Simulation summary

r²SCAN+U+rVV10 predicts that cesium nickel bromide (P6₃/mmc, #194) has a % change in a per 1% change in cell volume of 0.37 and a Δc/c (%) per 1% ΔV/V of 0.25. r2SCAN predicts that hexagonal copper(II) selenide has a % change in a per 1% change in cell volume of 0.29 and a Δc/c (%) per 1% ΔV/V of 0.41.